Simulation summary

* CsLiMoO₄ (I4̄): PET-MAD-S 1.6 (machine-learned potential) cell volume V 284.5 Å³, number of atoms in the cell 14
* CsYSc₄Zr₂N₈ (P6₃/mmc): r2SCAN cell volume (32 atoms) 427.2 Å³
* Co₃PtAl₄ (R3): PBEsol unit cell volume (hexagonal axes, 24 atoms) 299.8 Å³
* TiTaMo₂O₆ (R3): PBEsol cell volume V (hexagonal axes, Z = 3) 318.9 Å³
* MnPo₂ (Pa3̄): r2SCAN+rVV10 volume of the conventional unit cell 359.9 Å³, number of atoms in the cell 12
* MoGe (P213): r2SCAN cell volume V 122.8 Å³, number of formula units Z 4
* Sn₄Ge₂PbSi (Cm): GFN1-xTB (tight binding) conventional cell volume (16 atoms) 489.2 Å³
* LaYAl2O6 (R32): r2SCAN cell volume (hexagonal axes, Z = 3) 315.8 Å³
* Ce₂FeRu₃ (R3̄m): r2SCAN+rVV10 cell volume (hexagonal axes) 310.7 Å³, number of formula units Z 3, volume per atom 17.26 Å³
* Y₃N (P6₃/mmc): r2SCAN cell volume (Z = 2) 191.1 Å³
* ZrAsSe (P4/nmm): r2SCAN unit cell volume (6 atoms) 119.2 Å³
* MnPd₃Te₈ (C2/m): r2SCAN+rVV10 unit cell volume 598.6 Å³, number of atoms in the cell 24, volume per atom 24.94 Å³
* ScCoFeGe₂ (I4̄m2): HSE06 unit cell volume (Z = 2) 145.7 Å³
* Hf₂SnO₆ (P3̄1m): r2SCAN cell volume (Z = 1) 109.3 Å³
* Ba2GeS4 (P21/m): PET-OMat-S (machine-learned potential) volume of the conventional unit cell (Z = 2) 405.2 Å³
* TiMo₅ (P2/m): EAM (force field) unit cell volume (Z = 1) 95.56 Å³
* ScZrN₂ (R3̄m): r2SCAN unit-cell volume (hexagonal axes) 140.5 Å³, number of atoms in the cell 12
* A15 Mo3Al (Pm-3n): r2SCAN unit-cell volume 121.0 Å³, number of formula units Z 2
* TlAsP2S6 (P21): PBEsol cell volume 469.1 Å³, number of atoms in the cell 20
* NaLiO₈Cl₂ (Amm2): PBE cell volume 329.2 Å³, number of formula units Z 2, volume per atom 13.72 Å³
* MoSiC₂ (P6₃mc): PBEsol conventional cell volume (8 atoms) 91.97 Å³, volume per atom 11.50 Å³
* InGaAlP₃ (P3m1): SevenNet-l3i5 (machine-learned potential) conventional cell volume (Z = 1) 135.2 Å³
* Sb₃AsNb₄O₁₆ (P1): MACE-MPA-0 (machine-learned potential) unit cell volume 347.8 Å³, number of formula units Z 1
* TiVMn (Imma): PBE volume of the conventional unit cell 165.3 Å³, number of atoms in the cell 12, volume per atom 13.77 Å³
* MnTi₃O₈ (P4̄m2): r2SCAN unit cell volume 133.6 Å³, number of formula units Z 1
* Co₂Si (Fm3̄m): LDA cell volume V 137.4 Å³, number of formula units Z 4
* Ga₄P₃As (Cm): PBE unit-cell volume 344.4 Å³, number of atoms in the cell 16
* Ge₂Pb₇C₃ (Cm): r2SCAN volume of the conventional unit cell (24 atoms) 591.5 Å³, volume per atom 24.65 Å³
* RhCo (Pm3̄m): PW91 volume of the unit cell 26.17 Å³, number of formula units Z 1, volume per atom 13.08 Å³
* VSi2 (Fddd): PBEsol volume of the unit cell (48 atoms) 675.5 Å³
* RbK₂P (Fm3̄m): SevenNet-l3i5 (machine-learned potential) volume of the conventional unit cell 535.8 Å³, number of atoms in the cell 16
* Sc₂MgMo₃ (P6₃/mmc): PBE volume of the unit cell (12 atoms) 225.8 Å³, volume per atom 18.82 Å³